Calculated properties

formula  symmetry  system  theory  result
Y₂Pd₂O₅  P4₂/m  -  SCAN+rVV10  m_h* (harmonic average over directions) 2.930 m₀
TiTaP2  P-3m1  -  r²SCAN  shear modulus 94.8 GPa; Young modulus 239 GPa; ν 0.26; crystallographic density D_x 7.67 g/cm^3; bulk modulus of elasticity 155 GPa; universal elastic anisotropy (A_U) 2.3
La(H₂PO₂)₃·H₂O  P1̄  -  HSE06  optical dielectric constant 2.60; refractive index (RI) 1.61; Δn 0.031; optical reflectivity at photon energies below E_g 0.055; optical polarizability 18.0 Å³ per formula unit
TlScPuBr6  P-31c  -  r2SCAN+U  net spin moment 0.7 μB per atom
Cs2Ag2MnCl6  C2/m  -  HSE06  calculated band gap 3.6 eV
indium gallium zinc oxide  R3m  magnesium-on-zinc substitution, Δμ at the growth limit of lowest defect ΔH_f  r2SCAN with HSE06 band edges  defect formation energy at the valence band maximum (q = 0) -0.04 eV
Y₂PdGa₁₀  I4/mmm  -  r²SCAN  PDOS(E_F) of yttrium 4d orbitals per eV per atom of Y 0.29; PDOS(E_F) of palladium 4d orbitals per eV per atom of Pd 0.088; PDOS(E_F) of gallium 4s orbitals per eV per atom of Ga 0.062; PDOS(E_F) of gallium 4p orbitals per eV per atom of Ga 0.14
GdNpPO  Pmc2₁  -  HSE06  calculated band gap 0.4 eV